Computed values

We ran GAM on BeHfSi (beryllium hafnium silicide) (No. 194) and found that its conventional cell volume (Z = 2) is 79.37 Å³.